According to r2SCAN+U, Pu2HBr3 (C2/m) has a zz component of the H electric-field-gradient tensor in its principal axis system of 0.03 ×10²¹ V/m².
According to DFT-r2SCAN, Mn2AuC (P63/mmc) has a zz component of the Mn electric-field-gradient tensor in its principal axis system of 0.20 ×10²¹ V/m², an asymmetry parameter of the electric field gradient at Mn of 0.00, an absolute value of eQV_zz/h at the manganese nucleus of 1.61 MHz, a highest nuclear quadrupole resonance frequency of manganese of 0.482 MHz and an asymmetry parameter of the electric field gradient at C of 0.00.
According to DFT-r2SCAN, CoNb3S6 (#182) has a zz component of the Co electric-field-gradient tensor in its principal axis system of 4.93 ×10²¹ V/m², an asymmetry parameter of the electric field gradient at Co of 0.05, an absolute value of eQV_zz/h at the cobalt nucleus of 50.0 MHz, a highest nuclear quadrupole resonance frequency of cobalt of 10.7 MHz, a zz component of the S electric-field-gradient tensor in its principal axis system of 3.34 ×10²¹ V/m² and an asymmetry parameter of the electric field gradient at S of 0.46.
According to DFT-r2SCAN, La2Fe9Al (#65) has a zz component of the La electric-field-gradient tensor in its principal axis system of -7.20 ×10²¹ V/m², an asymmetry parameter of the electric field gradient at La of 0.96, an absolute value of eQV_zz/h at the lanthanum nucleus of 35.9 MHz, a highest nuclear quadrupole resonance frequency of lanthanum of 6.92 MHz, a zz component of the Al electric-field-gradient tensor in its principal axis system of 2.51 ×10²¹ V/m² and an asymmetry parameter of the electric field gradient at Al of 0.75.